Calculated properties

[r2SCAN+rVV10] NiAgSn (I4/mmm, #139): cell volume V = 206.2 Å³, number of formula units Z = 4